Computed values

When Cs5Cl3Br2 in Immm is calculated with PBEsol, the cell volume V is 865.7 Å³ and the number of formula units Z is 2.

When the lead zirconium hafnium oxide Pb2ZrHfO6 in P4mm is calculated with PBE, the cell volume is 147.3 Å³, the number of formula units Z is 1 and the volume per atom is 14.73 Å³.

We ran r2SCAN on Ba4AlSbO8 in Cmmm and found that its unit cell volume is 429.8 Å³ and its number of atoms in the cell is 28.

We ran HSE06 on intermetallic NbMo in C2/m and found that its cell volume V (12 atoms) is 197.9 Å³ and its volume per atom is 16.49 Å³.

When Ca2CdTeO6 in R3 is calculated with PET-OMat-S (machine-learned potential), the unit cell volume (hexagonal axes) is 413.8 Å³ and the number of formula units Z is 3.

When GeMoO2 in R-3m is calculated with r2SCAN, the unit cell volume (hexagonal axes, 12 atoms) is 141.0 Å³ and the volume per atom is 11.75 Å³.

When Cs2Ba(O2)2 in I-42d is calculated with r2SCAN, the unit-cell volume (28 atoms) is 664.4 Å³.

When the sodium gold hafnium oxide NaAuHfO3 in P21/c is calculated with r2SCAN, the unit cell volume is 336.2 Å³, the number of atoms in the cell is 24 and the volume per atom is 14.01 Å³.